First-principles data

orthorhombic LuSc2InN4 (Pmmm) was studied in DFT (PBEsol), where its lowest optical phonon at the zone centre (negative if imaginary) equals 110.8 cm⁻¹, its mean lattice thermal conductivity at 300 K equals 11.46 W/(m K) and its mean lattice thermal conductivity at 300 K with a single isotope of each element equals 11.47 W/(m K).
Within r2SCAN meta-GGA, orthorhombic Mn3Fe2RuNi3Ga3 (Imm2) is found to have a formation energy of -0.22 eV per atom.
Within DFT (PBEsol), hexagonal Sc4InSnC2 (P-6m2) (fixed Ti4InSnC2 cell) is found to have a calculated band gap of 0.00 eV.
Within r2SCAN+rVV10, non-crystalline Te50Ge33As17 (remark: a learned potential made the glass) is found to have a density of 5.289 g/cm³, a Young's modulus of 24.372 GPa, a mean coordination of 2.850, a mean bond length of 2.631 Å and a formation energy of 0.066 eV/atom.
tetragonal YSc2AgN (P4/mmm) was studied in r2SCAN meta-GGA, where its log moment slope with log volume equals 0.22.
Within r2SCAN meta-GGA, monoclinic Ba2LaBiO6 (C2/m) is found to have a bulk modulus of 115 GPa.
Within r2SCAN meta-GGA, hexagonal Fe6AlSb3 (P6_3/m) is found to have a calculated band gap of 0.00 eV.
Within r2SCAN meta-GGA, cubic Pd6PtAg (Fm-3m) is found to have a field gradient Vzz (Pd) of -1.77 ×10²¹ V/m², a field gradient's asymmetry (Pd) of 0.64, a quadrupole coupling size (Pd) of 28.3 MHz, a highest NQR line (Pd) of 7.95 MHz, a field gradient Vzz (Pt) of 0.00 ×10²¹ V/m² and a field gradient Vzz (Ag) of 0.00 ×10²¹ V/m².
Within DFT (PBEsol), rhombohedral Mg2Pt3Si (R-3m) (remark: without LO-TO splitting) is found to have a highest zone-center phonon frequency of 386 cm⁻¹.
trigonal CaRe2O8 (P-3) was studied in G0W0 with spin-orbit coupling, where its calculated band gap equals 7.34 eV.
P63/mmc Ti(0001) on P-4m2 CdZnTe2(100) [zincblende (110)], fit 2 was studied in r2SCAN+rVV10 with HSE06 band edges (remark: this method failed a lab check: a barrier's change between two metals on one substrate), where its electron barrier equals 0.257 eV and its hole barrier equals 1.27 eV.
Within r2SCAN+U, LiMnO2 (Pmmn) is found to have a shear modulus of 76 GPa and a Young's modulus of 187 GPa.